Simulation summary

Within r2SCAN+rVV10, monoclinic PaOI (C2/m, No. 12) is found to have a unit cell volume (12 atoms) of 293.0 Å³ and a volume per atom of 24.42 Å³.
V2CuSn (P42/mmc) was studied in r2SCAN meta-GGA, where its unit-cell volume equals 124.2 Å³ and its number of formula units Z equals 2.
tetragonal Ta2AuAl (I4/mmm, No. 139) was studied in r2SCAN meta-GGA, where its unit cell volume (Z = 2) equals 134.1 Å³.
cubic lithium antimonide (Li3Sb) (Fm-3m, No. 225) was studied in GGA-PBEsol, where its unit cell volume equals 273.6 Å³ and its number of atoms in the cell equals 16.